| Compound | Space group | Case | Method | Result |
|---|---|---|---|---|
| Nb12O29 | C2/m, no. 12 | (1 0 0) facet, top layer a half-occupied layer of O, then Nb, O, a half-occupied layer of O, Nb, O, O, a half-occupied layer of O and Nb | r2SCAN | perpendicular relaxation of the outermost oxygen atoms away from the slab's central plane -0.07 Å |
| Bi3AgS6 | P-1, no. 2 | - | r2SCAN | crystallographic density Dx 6.208 g/cm^3; mean nearest-neighbour (NN) spacing 2.583 Å; lattice constant a 4.220 Å; b-axis length 6.947 Å; c-axis length 8.789 Å; mean distance between the S site and its first-shell neighbors 2.600 Å |
| MoLaBO6 | P21, no. 4 | - | Boltzmann equation in r2SCAN | wave-like tunneling fraction of the lattice thermal conductivity at 300 K from the Boltzmann transport equation with r2SCAN 30.41 %; r2SCAN Boltzmann-equation mean phonon linewidth relative to frequency at 300 K 3.59 % |
| TaCuAg2Te4 | P-42m, no. 111 | - | r2SCAN + SOC | intrinsic σ/τ along the a axis at 600 K 5.4e-05 ×10¹⁸ per Ω m s; intrinsic σ/τ along the a axis at 900 K 0.0051 ×10¹⁸ per Ω m s; intrinsic c-axis conductivity per unit relaxation time (σc/τ) at T = 600 K 3.6e-05 ×10¹⁸ per Ω m s; intrinsic c-axis conductivity per unit relaxation time (σc/τ) at T = 900 K 0.0037 ×10¹⁸ per Ω m s |